First-principles data

monoclinic BiAuO2 (P21/m); r²SCAN; Vzz at the Bi nucleus -36.8 ×10²¹ V/m²; EFG asymmetry (Bi) 0.57; Bi quadrupolar coupling constant CQ (absolute value) 375 MHz; highest ν_NQR(Bi) 60.9 MHz
triclinic C16H18NPS2 (P-1); r²SCAN+rVV10; Vzz at the P nucleus 2.15 ×10²¹ V/m²; EFG asymmetry (P) 0.24; Vzz at the N nucleus -4.84 ×10²¹ V/m²; EFG asymmetry (N) 0.34; N quadrupolar coupling constant CQ (absolute value) 2.39 MHz; highest ν_NQR(N) 2.00 MHz
trigonal Ca6N3HCl2 (P-3m1); r²SCAN; Vzz at the H nucleus 0.013 ×10²¹ V/m²; EFG asymmetry (H) 0.00; H quadrupolar coupling constant CQ (absolute value) 0.0009 MHz; highest ν_NQR(H) 0.0007 MHz; Vzz at the Cl nucleus 2.92 ×10²¹ V/m²; EFG asymmetry (Cl) 0.00
orthorhombic Y2FeRh2Ir2B4 (Fmmm); r²SCAN; Vzz at the B nucleus 1.03 ×10²¹ V/m²; EFG asymmetry (B) 0.83; B quadrupolar coupling constant CQ (absolute value) 1.01 MHz; highest ν_NQR(B) 0.561 MHz